crystal  space group  functional  formation energy [eV/atom]
Li2SrSe2  P-3m1, #164  DFT-r2SCAN  -1.81